{"compound": "TiTaNbC3", "space_group": "Imm2", "method": "LDA", "total magnetic moment [μB/formula unit]": 0.00}